{"formula": "monoclinic Co7(TeO3)4Br6", "sg": "#15", "xc": "r2SCAN+U", "mean Bader charge (Co) [e]": 1.35, "mean Bader charge (Te) [e]": 2.33, "mean Bader charge (Br) [e]": -0.63, "mean Bader charge (O) [e]": -1.25}